r²SCAN run on orthorhombic ScZr2N3 (space group Immm, #71), (103) facet (remark: on (103), C next to Zr, H to N and Zr) finished: DFT-r2SCAN reaction barrier for CH4 dissociation from the adsorbed molecular precursor = 1.25 eV, r2SCAN activation energy for CH4 dissociation from the gas phase = 1.124 eV, energy of the CH4 dissociation transition state with the r2SCAN functional = 1.12 eV